Calculated properties

When hexagonal SrGaSbO (space group P6_3mc, #186) (at a temperature of 600 K) is calculated with r²SCAN, the median speed of heat-carrying phonons along the highest-κ direction is 1.6 km s⁻¹ and the median heat-carrier lifetime in the most thermally conductive direction is 7.2 ps.
When orthorhombic ScInTe3 (space group Cmc2_1, #36) (at a temperature of 600 K) is calculated with r²SCAN+rVV10, the median group velocity of heat-carrying phonons along the direction of lowest thermal conductivity is 1.1 km s⁻¹ and the median heat-carrier lifetime in the least thermally conductive direction is 30 ps.